DFT results

Li2PdCd (Fm-3m) by r²SCAN => calculated density 6.47 g/cc, energy relative to the most stable decomposition products 36 meV atom⁻¹, cohesive energy Ec 2.44 eV per atom, electronic DOS g(EF) 0.31 per eV per atom
Ga2AlP2Sb (I-4m2) by PBEsol => effective mass of electrons 0.10 mₑ
Bi₂AlI₅ (P2₁/m, #11) by r2SCAN+D4 => net spin moment 0.00 μB per atom
ZnTe (F-43m), at 4.5 GPa by PBEsol => unit cell dimension a 5.920 Å, calculated density 6.178 g/cc, mean nearest-neighbour distance 2.563 Å, d_min(Te–first shell) 2.563 Å, first-shell Te bond distance (max.) 2.563 Å, volumetric change -7.164 % [expt.: ZnTe (F-43m) at ambient pressure: a = 6.104 Å (300 K), density = 5.72 g/cm³]